Computed values

When La3ScS6 (P3m1, trigonal) is calculated with PET-OMAD-S+D3(BJ) (machine-learned potential), the lowest optical phonon at the zone centre (negative if imaginary) is 49.64 cm⁻¹.